Calculations on Ni2MgO4 (Pnma) with r²SCAN+U yield a magnetization M of 0.3 Bohr magnetons per atom. Calculations on C14H14Cl2Zr (C2/c) with r²SCAN+rVV10 yield a m_e* (10° from c*) of 13 m_0, a m_e*[010] of 15 m_0 and an effective mass m_n* for electrons 10° away from the a axis of 28 m_0. With DFT-r2SCAN, we obtain for TlAl2Ir3Mn3Ta3 (Imm2) a density of 14.58 g cm⁻³, a mean nearest-neighbor separation of 2.609 Å, an a-axis length of 4.351 Å, a cell length b of 13.05 Å, a c-axis length of 6.187 Å and an average distance from Al to its 8 nearest neighbors of 2.637 Å. With DFT-r2SCAN, we obtain for Dy3S2Cl5 (Pnma) (evaluated at temperature T = 300 K) a frequency ω at which the normalized cumulative κ_L reaches 50% of 38 cm^-1 and a frequency ω at which the normalized cumulative κ_L reaches 90% of 122 cm^-1. Calculations on Sc2AsPO6 (R3m) with HSE06+BSE yield a ground-state direct-exciton binding energy of 0.987 eV, an E_X (lowest bright state) of 4.052 eV and a BSE refractive index at 589 nm of 2.060. Calculations on ZrTm4N5 (I4/m) with DFT-r2SCAN yield a density of 10.51 g cm⁻³, a formation energy with respect to competing phases of 1 meV atom⁻¹ and a Fermi-level density of states of 0.14 per eV per atom. With r²SCAN+D3(BJ)-ATM, we obtain for the (010) Ga3In2N3As2 surface (Cm) (t_film = 7.2 Å) a CBM depth below vacuum of 4.1 eV. Calculations on Ga2Pt2PdLa (Cmmm) with DFT-r2SCAN yield an imaginary part of the interband dielectric function at 0.5 eV of 43, an imaginary part of the interband dielectric function at 0.75 eV of 36, an imaginary part of the interband dielectric function at 1 eV of 33, an imaginary part of the interband dielectric function at 1.25 eV of 21, an imaginary part of the interband dielectric function at 1.5 eV of 14 and an imaginary part of the interband dielectric function at 2 eV of 12. With DFT-r2SCAN, we obtain for Ga2Cu2PdLa (Cmmm) a G of 41.2 GPa, a Young's modulus of 110 GPa, a lateral contraction ratio ν of 0.33, a density of 8.20 g cm⁻³, a modulus of hydrostatic compression of 107 GPa and a universal elastic anisotropy index of 0.26. Calculations on 4H-silicon carbide (sheared by +3.6% between the [1-100] and [0001] axes) with DFT-HSE06 yield a mean nearest-neighbor separation of 1.871 Å, a shortest C–X distance (X in the first shell) of 1.869 Å and a distance from carbon to the furthest atom in its first coordination sphere of 1.895 Å. Calculations on Pb substituting for In (next to 4 As) in In6As5Sb (C2) (1 in 24) with DFT-r2SCAN yield a computed electronic gap between occupied and empty levels of 0.000 eV. With DFT-r2SCAN, we obtain for TiZnCu2S4 (I-42m) a mean Bader atomic volume of copper of 13.5 Å³, a mean Bader atomic volume of zinc of 12.9 Å³, a mean Bader atomic volume of titanium of 10.6 Å³ and a mean Bader atomic volume of sulfur of 25.0 Å³.